First-principles data

Task: estimate the DFT (r2SCAN) result for LaBi2O4Br in P4/mmm.
Answer: Bader volume averaged over La sites 17.6 Å³, Bader volume averaged over Bi sites 20.7 Å³, Bader volume averaged over O sites 13.9 Å³ and Bader volume averaged over Br sites 34.0 Å³

Q: What does DFT (r2SCAN) give for ThAl4C4 in I4/m?
A: The Bader volume averaged over Th sites is 18.5 Å³, the Bader volume averaged over Al sites is 4.4 Å³ and the Bader volume averaged over C sites is 19.1 Å³.

Q: What does r2SCAN+U give for orthorhombic Ba$_{4}$CaCu$_{2}$O$_{6}$(CO$_{3}$) in Amm2?
A: The Bader volume averaged over Ba sites is 24.5 Å³, the Bader volume averaged over Ca sites is 10.4 Å³, the Bader volume averaged over Cu sites is 15.5 Å³, the Bader volume averaged over C sites is 3.5 Å³ and the Bader volume averaged over O sites is 14.4 Å³.

Task: estimate the DFT (r2SCAN) result for monoclinic Ta$_{3}$Nb$_{6}$W in P2$_{1}$/m.
Answer: Bader volume averaged over Ta sites 18.8 Å³, Bader volume averaged over Nb sites 16.8 Å³ and Bader volume averaged over W sites 20.6 Å³

Q: What does r2SCAN+rVV10 give for hexagonal Ce$_{3}$Au$_{2}$Sb$_{3}$ in P6$_{3}$/mmc?
A: The Bader volume averaged over Ce sites is 22.5 Å³, the Bader volume averaged over Au sites is 25.2 Å³ and the Bader volume averaged over Sb sites is 35.1 Å³.

Task: estimate the DFT (r2SCAN) result for trigonal CsRb$_{3}$Na$_{8}$ in P3m1.
Answer: Bader volume averaged over Cs sites 59.0 Å³, Bader volume averaged over Rb sites 46.1 Å³ and Bader volume averaged over Na sites 56.4 Å³

Q: What does r2SCAN+U give for cubic CsMg$_{4}$Mn$_{6}$O$_{15}$ in Im$\bar{3}$m?
A: The Bader volume averaged over Cs sites is 30.4 Å³, the Bader volume averaged over Mg sites is 4.6 Å³, the Bader volume averaged over Mn sites is 7.1 Å³ and the Bader volume averaged over O sites is 13.1 Å³.